When Ge3MoN4 [No. 187] is calculated with r2SCAN, the unit cell volume (8 atoms) is 114.5 Å³.